tetragonal PdNi2Zn3 (P4/mmm)
functional: DFT-r2SCAN
unit cell volume (6 atoms): 74.20 Å³

VNbO4 (I-4m2)
functional: SevenNet-l3i5 (machine-learned potential)
unit cell volume: 154.8 Å³
number of atoms in the cell: 12
volume per atom: 12.90 Å³

rock-salt CoO (Fm-3m)
functional: DFT-r2SCAN
unit cell volume: 75.68 Å³
number of formula units Z: 4

Sn2GeSi9 (P3m1)
functional: SCAN
unit cell volume (Z = 1): 268.0 Å³

tetragonal Cu3AuZn4 (P4/mmm)
functional: DFT-r2SCAN
unit cell volume (Z = 1): 106.3 Å³

orthorhombic VCuSi (Pmma)
functional: DFT-r2SCAN
unit cell volume: 151.4 Å³
number of formula units Z: 4

cubic Mo3Co (Pm-3n)
functional: DFT-PBEsol
unit cell volume (Z = 2): 112.4 Å³
volume per atom: 14.05 Å³

PbSn4Te5 (I4/mmm)
functional: DFT-PBEsol
unit cell volume (20 atoms): 628.8 Å³

orthorhombic BaCo2Ga5 (Immm)
functional: DFT-r2SCAN
unit cell volume (Z = 2): 298.0 Å³

monoclinic C5H5N3S3 (C2/c)
functional: HSE06+D3
unit cell volume: 1565 Å³
number of atoms in the cell: 128
volume per atom: 12.23 Å³

BaAgInSn2 (Imm2)
functional: r2SCAN+SOC
unit cell volume (Z = 2): 287.2 Å³
volume per atom: 28.72 Å³

rhombohedral Sc3In3AlN7 (R3m)
functional: DFT-r2SCAN
unit cell volume (hexagonal axes): 482.1 Å³
number of atoms in the cell: 42
volume per atom: 11.48 Å³

cubic CaLiScIn (F-43m)
functional: BEEF-vdW
unit cell volume: 403.5 Å³
number of atoms in the cell: 16

rhombohedral PdRu6 (R-3m)
functional: DFT-r2SCAN
unit cell volume (hexagonal axes, 21 atoms): 288.4 Å³

benitoite (BaTiSi3O9)
functional: AM05
unit cell volume: 377.2 Å³
number of formula units Z: 2

YSc2Al2N5 (R3m)
functional: DFT-r2SCAN
unit cell volume (hexagonal axes): 323.5 Å³
number of formula units Z: 3